ordered Sn₀.₅Si₀.₂₅Ge₀.₂₅O₂ (#71); rigid-ion Morse (force field); volume of the conventional unit cell (24 atoms) 248.7 Å³
Cu₂CoSnTe₄ (#5); TPSS; volume of the conventional unit cell (16 atoms) 450.3 Å³
Y₂Au₄In₃ (#164); PBEsol; volume of the conventional unit cell (9 atoms) 189.2 Å³
NaB₂F₇ (#63); r2SCAN+rVV10; volume of the conventional unit cell (40 atoms) 552.8 Å³; volume per atom 13.82 Å³
Zr₆InAl (#200); rSCAN; volume of the conventional unit cell 174.6 Å³; number of formula units Z 1
GaBiO₄ (#65); LDA; volume of the conventional unit cell (Z = 2) 140.5 Å³
Al₂CO (aluminium monoxycarbide) (#160); MACE-MPA-0 (machine-learned potential); volume of the conventional unit cell (hexagonal axes) 139.7 Å³; number of formula units Z 3; volume per atom 11.64 Å³
ordered Al₀.₂₅Ga₀.₇₅S₀.₇₅Se₀.₂₅ (#8); rev-vdW-DF2; volume of the conventional unit cell (16 atoms) 361.4 Å³; volume per atom 22.59 Å³
ordered Sr₂Al₂.₅Ga₀.₅ (#38); r²SCAN; volume of the conventional unit cell 600.5 Å³; number of atoms in the cell 20
SrAuZn₂Sn (#107); AM05; volume of the conventional unit cell 222.3 Å³; number of atoms in the cell 10; volume per atom 22.23 Å³
Ba₉Ga₄ (#87); PBEsol; volume of the conventional unit cell 999.9 Å³; number of formula units Z 2
Nb2AsP (Imm2); LAK; volume of the conventional unit cell 139.3 Å³; number of atoms in the cell 8; volume per atom 17.41 Å³
ZrIn₅ (#8); r²SCAN; volume of the conventional unit cell (Z = 2) 290.0 Å³
Cd₆MgSe₃Te₄ (#160); SevenNet-l3i5+D3(BJ) (machine-learned potential); volume of the conventional unit cell (hexagonal axes) 1333 Å³; number of formula units Z 3
ordered Ta₁.₅Nb₀.₅Mo (#123); r²SCAN; volume of the conventional unit cell (6 atoms) 102.6 Å³
TaWZr₂C₄ (#10); PET-OMat-S (machine-learned potential); volume of the conventional unit cell (8 atoms) 94.34 Å³